DFT results

r2SCAN meta-GGA gives NaEuP2O7 (P21/c) an elastic constant C46 of -5.2 GPa.

HSE06 hybrid DFT predicts that a Te self-interstitial in zinc-blende MgTe has a (0/+2) CTL above the VBM of 0.63 eV, a (0/+2) CTL below the CBM of 2.70 eV, a (-2/0) CTL above the VBM of 3.10 eV and a (-2/0) CTL below the CBM of 0.23 eV.

r2SCAN meta-GGA predicts that monoclinic potassium chromium tin sulfide (K₂Cr₂SnS₆) (C2/m) has an electron effective mass in a direction tilted 2 degrees from the a axis of 1.2 m_e, an electron mass parallel to the b-axis of 1.9 m_e and a conduction-band effective mass at 2° from the normal to the (001) plane of 11 m_e.

r²SCAN+rVV10 predicts that CsSrIrCl6 (P312) has a me* of 5.90 m_e.

r2SCAN meta-GGA gives hexagonal VMoIr₆ intermetallic (P-6m2) a plasma frequency of 4.96 eV, an rms electron group velocity at EF of 5.27 ×10⁵ m/s, a ρλ of 11.4 ×10⁻¹⁶ Ω m², a ħω_p,min of 4.87 eV, a largest principal value of ωp of 5.12 eV and a ρλ product along the best axis of 10.5 ×10⁻¹⁶ Ω m².

r²SCAN+rVV10 predicts that Nb₅Se₄(110)/MgSe(100) has a shortest interatomic distance across the interface of 2.73 Å and an interface dipole potential of 0.209 eV.

r2SCAN meta-GGA gives La3Pd3In2Sn (Amm2) a cell volume per atom of 24 A^3/atom.

r²SCAN+rVV10 gives trigonal cesium silver lanthanum iodide (Cs₂AgLaI₆) (P-3m1) an EFG Vzz (Cs) of 0.68 ×10²¹ V/m², a η of the EFG at Cs of 0.00, a magnitude of CQ(Cs) of 0.057 MHz, a highest-frequency Cs NQR line of 0.012 MHz, an EFG Vzz (Ag) of 2.56 ×10²¹ V/m² and a η of the EFG at Ag of 0.00.

DFT-LDA gives tetragonal manganese iron sulfide (MnFeS₂) (P-4m2) (remark: doubtful) a magnetocrystalline anisotropy K per atom (K > 0 for an easy axis) of -0.006 meV atom⁻¹, a magnetocrystalline anisotropy energy density (positive for an easy axis) of -0.065 MJ/m³ and an element-resolved orbital moment for the most magnetic element of 0.007 Bohr magnetons.

HSE06 hybrid DFT gives Ti2Ru3Ga (P4/mmm) a theoretical E_gap of 0.0 eV.

HSE06 with spin–orbit coupling gives electrons in hexagonal silver gold aluminum oxide (AgAuAl₂O₄) (P-6m2) a thermopower S with 1e+18 carriers/cm³ at room temperature of -455 uV/K, a thermopower S with 1e+19 carriers/cm³ at room temperature of -261 uV/K and a thermopower S with 1e+20 carriers/cm³ at room temperature of -99 uV/K.

r²SCAN+rVV10 with HSE06 band edges gives TiTc(100)/AlInAs₂(100) [zincblende (110)] (remark: this method failed a lab check: a barrier's change between two metals on one substrate) a Schottky barrier Φn of 0.63 eV and a Schottky barrier Φp of 0.77 eV.